Calculated properties

Task: estimate the r2SCAN result for a dilute Ti substitutional on Hf in B1 HfN.
Answer: enthalpy of solution at saturation 0.08 eV and volume change ΔV -3.2 Å³ per solute atom

Task: estimate the r2SCAN + SOC result for mobile electrons in chalcopyrite Ga2AsP [I-42d, tetragonal].
Answer: (S²σ/τ)_max at T = 300 K 28 ×10¹⁰ W/(m K² s), (S²σ/τ)_max at T = 600 K 80 ×10¹⁰ W/(m K² s) and (S²σ/τ)_max at T = 900 K 140 ×10¹⁰ W/(m K² s)

Q: What does r2SCAN give for tetragonal Ba3In2O5F2 [I4/mmm, tetragonal] (remark: has imaginary modes)?
A: The most imaginary phonon frequency is -53 cm⁻¹, the high-frequency edge of the phonon DOS is 705 cm⁻¹ and the highest Γ-point LO phonon wavenumber is 705 cm⁻¹.

Task: estimate the r2SCAN result for tetragonal CaCoRuAs2 [I-4m2, tetragonal].
Answer: number of electrons in occupied 3d states per Co atom 8.0, occupied Co 3d band center relative to the Fermi level -1.78 eV, number of electrons in occupied 4d states per Ru atom 7.5, occupied Ru 4d band center relative to the Fermi level -3.00 eV, number of electrons in occupied 4s states per As atom 1.7 and occupied As 4s band center relative to the Fermi level -12.12 eV